Q: What does PBEsol give for tetragonal Sn$_8$Mg [No. 139] (at the lattice parameters of MgIn$_8$)?
A: The frequency of the lowest Γ-point optical mode (negative values denote imaginary frequencies) is 21.02 cm⁻¹.

Task: estimate the PBEsol result for Zn3S2Te [P63mc].
Answer: frequency of the lowest Γ-point optical mode (negative values denote imaginary frequencies) 29.06 cm⁻¹, average κ$_L$ at 300 K 8.745 W/(m·K), phonon thermal conductivity perpendicular to the c-axis at 300 K 9.899 W/(m·K), c-axis lattice thermal conductivity at 300 K 6.436 W/(m·K) and isotropic average of the lattice thermal conductivity tensor at 300 K in the absence of isotopic disorder 9.113 W/(m·K)

Q: What does HSE06+D3(BJ) give for monoclinic C$_2$F$_6$S [No. 11] (1 GPa)?
A: The frequency of the lowest Γ-point optical mode (negative values denote imaginary frequencies) is 25.01 cm⁻¹.

Q: What does SevenNet-l3i5 (machine-learned potential) give for monoclinic Pb$_2$SrCs$_2$Se$_4$ [No. 12]?
A: The frequency of the lowest Γ-point optical mode (negative values denote imaginary frequencies) is 21.91 cm⁻¹.

Task: estimate the MACE-MPA-0 (machine-learned potential) result for monoclinic ScBiS$_3$ [No. 11].
Answer: frequency of the lowest Γ-point optical mode (negative values denote imaginary frequencies) 42.15 cm⁻¹

Task: estimate the r2SCAN result for monoclinic Sn$_2$CdBaSe$_4$ [No. 12] (at the lattice parameters of PbCdSn$_2$Se$_4$).
Answer: frequency of the lowest Γ-point optical mode (negative values denote imaginary frequencies) 56.85 cm⁻¹

Task: estimate the GFN1-xTB (tight binding) result for tetragonal In$_5$P$_4$As [No. 82].
Answer: frequency of the lowest Γ-point optical mode (negative values denote imaginary frequencies) 58.74 cm⁻¹

Task: estimate the PET-OMat-S (machine-learned potential) result for BaPtZn2Si [I4mm].
Answer: frequency of the lowest Γ-point optical mode (negative values denote imaginary frequencies) 82.92 cm⁻¹

Q: What does PET-MAD-S 1.6 (machine-learned potential) give for tetragonal Cd$_2$Ti [No. 129]?
A: The frequency of the lowest Γ-point optical mode (negative values denote imaginary frequencies) is 39.95 cm⁻¹.

Q: What does r2SCAN give for monoclinic Mg$_6$SSe$_2$Te$_3$ [No. 6] (+2.4% (100) biaxial strain)?
A: The frequency of the lowest Γ-point optical mode (negative values denote imaginary frequencies) is 42.16 cm⁻¹, the mean clamped-ion dielectric constant is 4.634 and the directionally averaged long-wavelength refractive index is 2.153.

Q: What does MACE-MPA-0 (machine-learned potential) give for spinel V$_2$MgO$_4$ ((001) plane strained biaxially by +3%, remaining dimensions unchanged) (remark: not the ground state)?
A: The frequency of the lowest Γ-point optical mode (negative values denote imaginary frequencies) is 59.40 cm⁻¹.

Task: estimate the MACE-MPA-0 (machine-learned potential) result for orthorhombic BiInCdMg [No. 47] (remark: doubtful: it relaxed to a cell whose proportions differ from the given one's by over 8%).
Answer: frequency of the lowest Γ-point optical mode (negative values denote imaginary frequencies) 24.54 cm⁻¹

Task: estimate the GFN1-xTB (tight binding) result for cubic Rh$_7$Ti [No. 225] (+2% (001) biaxial strain).
Answer: frequency of the lowest Γ-point optical mode (negative values denote imaginary frequencies) 91.26 cm⁻¹

Q: What does rVV10 give for trigonal Bi$_4$As$_2$O$_3$ [No. 164]?
A: The frequency of the lowest Γ-point optical mode (negative values denote imaginary frequencies) is -107.1 cm⁻¹.

Task: estimate the PBEsol result for monoclinic HgCdSTe [No. 8] (+1.2% [010]/[001] shear strain).
Answer: frequency of the lowest Γ-point optical mode (negative values denote imaginary frequencies) 21.52 cm⁻¹

Q: What does PBEsol give for Y3Au3Ag3Al2Ga [Imm2] (+3.6% uniaxial strain along [001])?
A: The frequency of the lowest Γ-point optical mode (negative values denote imaginary frequencies) is 10.19 cm⁻¹.

Q: What does r2SCAN give for tetragonal GaCd$_2$AgTe$_4$ [No. 121] (+1% (001) biaxial strain)?
A: The frequency of the lowest Γ-point optical mode (negative values denote imaginary frequencies) is 32.62 cm⁻¹.

Task: estimate the r2SCAN result for monoclinic HgPdTl$_2$Cl$_6$ [No. 12] (+1.5% [001]/[010] shear strain).
Answer: frequency of the lowest Γ-point optical mode (negative values denote imaginary frequencies) 27.38 cm⁻¹, mean clamped-ion dielectric constant 4.030 and directionally averaged long-wavelength refractive index 2.007

Q: What does PET-OMat-S (machine-learned potential) give for trigonal TiV$_2$Si$_2$C$_5$ [No. 156]?
A: The frequency of the lowest Γ-point optical mode (negative values denote imaginary frequencies) is 64.28 cm⁻¹.

Q: What does PET-MAD-S 1.6 (machine-learned potential) give for rhombohedral Hg$_4$CdTe$_5$ [No. 160]?
A: The frequency of the lowest Γ-point optical mode (negative values denote imaginary frequencies) is 10.70 cm⁻¹, the average κ$_L$ at 300 K is 1.125 W/(m·K), the phonon thermal conductivity perpendicular to the c-axis at 300 K is 1.132 W/(m·K) and the isotropic average of the lattice thermal conductivity tensor at 300 K in the absence of isotopic disorder is 1.129 W/(m·K).

Q: What does MACE-MPA-0 (machine-learned potential) give for tetragonal Nb$_2$TiCN$_2$ [No. 139]?
A: The frequency of the lowest Γ-point optical mode (negative values denote imaginary frequencies) is 77.18 cm⁻¹.

Q: What does r2SCAN give for orthorhombic SnAg$_2$Se$_3$ [No. 44]?
A: The frequency of the lowest Γ-point optical mode (negative values denote imaginary frequencies) is 16.08 cm⁻¹.

Q: What does r2SCAN give for rhombohedral Al$_3$CoTa$_2$ [No. 166] (+1% [11-20] uniaxial strain, lateral dimensions fixed)?
A: The frequency of the lowest Γ-point optical mode (negative values denote imaginary frequencies) is 108.7 cm⁻¹.

Task: estimate the LDA result for triclinic GaBr$_2$I [No. 2].
Answer: frequency of the lowest Γ-point optical mode (negative values denote imaginary frequencies) 26.98 cm⁻¹

Q: What does r2SCAN give for Tl2MgSiS4 [I-42m] (on the lattice of K2MgSiS4)?
A: The frequency of the lowest Γ-point optical mode (negative values denote imaginary frequencies) is 16.48 cm⁻¹.

Task: estimate the MACE-MPA-0 (machine-learned potential) result for orthorhombic Cu$_4$Pd$_3$Mn [No. 71].
Answer: frequency of the lowest Γ-point optical mode (negative values denote imaginary frequencies) 90.23 cm⁻¹

Task: estimate the HSE03 result for Ni2Cd3 [P-3m1].
Answer: frequency of the lowest Γ-point optical mode (negative values denote imaginary frequencies) 92.00 cm⁻¹

Q: What does HSE06+D3(BJ) give for trigonal SnScTe$_3$ [No. 162]?
A: The frequency of the lowest Γ-point optical mode (negative values denote imaginary frequencies) is 42.44 cm⁻¹.

Task: estimate the MACE-MPA-0 (machine-learned potential) result for HgZnSeS [Cc] (+2.4% uniaxial strain along [010]).
Answer: frequency of the lowest Γ-point optical mode (negative values denote imaginary frequencies) 34.20 cm⁻¹

Task: estimate the PBEsol result for LaZrAs [P4/nmm].
Answer: frequency of the lowest Γ-point optical mode (negative values denote imaginary frequencies) 83.61 cm⁻¹, ab-plane electron-phonon resistivity at 300 K 37.05 μΩ·cm, phonon-induced electrical resistivity in the c direction at 300 K 82.68 μΩ·cm, electron-phonon coupling parameter 0.236 and electron mean free path at 300 K 6.452 nm

Task: estimate the r2SCAN result for tetragonal lithium peroxide [No. 136] (uniaxial strain ε = +0.8% along [100]).
Answer: frequency of the lowest Γ-point optical mode (negative values denote imaginary frequencies) 123.5 cm⁻¹

Task: estimate the optB88-vdW result for hexagonal AlCuLa [No. 187].
Answer: frequency of the lowest Γ-point optical mode (negative values denote imaginary frequencies) 114.6 cm⁻¹